| compound | symmetry | system | method | result |
|---|---|---|---|---|
| Ag8Al2Sn | C2/m | - | DFT (r2SCAN) | average interband dielectric loss factor ε″ over the 800–2500 nm band 31 |
| InVO4 | I41/amd | holes in the valence band | HSE06 + spin-orbit coupling | Seebeck coefficient S at T = 300 K and doping concentration 1e+18 cm⁻³ 676 μV K⁻¹; Seebeck coefficient S at T = 300 K and doping concentration 1e+19 cm⁻³ 478 μV K⁻¹; Seebeck coefficient S at T = 300 K and doping concentration 1e+20 cm⁻³ 282 μV K⁻¹; Seebeck coefficient S at T = 300 K and doping concentration 1e+21 cm⁻³ 105 μV K⁻¹ |
| Ba2MgAs2 | Cmc21 | (100) surface, ending in Ba2MgAs2 over Ba2MgAs2, from the bulk band edges | hybrid DFT (HSE06) | surface EA 2.27 eV |
| Cs2Be2O3 | P21/c | - | DFT (r2SCAN) | V/N 20.6 Å^3/atom |